Calculated properties

Crystal  Symmetry  Theory  Remark  Result
Ca2Pt4Ga3Bi  P-4m2  DFT-r2SCAN  -  absorption cross section per particle volume (C_abs/V) for a small sphere immersed in water, 400 to 700 nm 24 μm²/μm³; absorption cross section per particle volume (C_abs/V) for a small sphere immersed in water, 700 to 1350 nm 4.3 μm²/μm³
Rb2CaMnCl6  Fm-3m  r2SCAN+U+rVV10  -  hull distance 10 meV atom⁻¹; mass density 2.87 g cm⁻³
ordered Sc0.5In0.5N  Pmc21  DFT-PBEsol  -  static dielectric constant κ 12.6
Ag4BiF8  R-3m  DFT-r2SCAN  -  net spin magnetic moment including spin–orbit interaction 0.98 μB per formula unit
SrZnOTe  P63mc  PET-OMAD-S (machine-learned potential)  without LO-TO splitting  highest optical phonon frequency at Γ 557 cm-1
Fe2CoNi  P2/m  DFT-r2SCAN  -  incompressibility 192 GPa
BaSr3Zr4O12  Pm  r2SCAN shifted to the HSE06 gap  -  refractive index (589 nm, 18° from c) 2.03; b-axis refractive index at 589 nm 2.03; real part of the refractive index at 589 nm with the electric field 18° off the a axis 2.04
Np  P4/nmm  WC  doubtful  Fermi velocity averaged over the Fermi surface 2.107 10⁵ m/s